First-principles data

compound & space group & theory & linear specific heat coefficient γ [mJ/(mol K²)] \\
\hline
NiSn4 & P3121 & PBEsol+DMFT & 4.950 \\
intermetallic CoInAl$_{2}$ & Cmcm, No. 63 & PBEsol+DMFT & 4.700 \\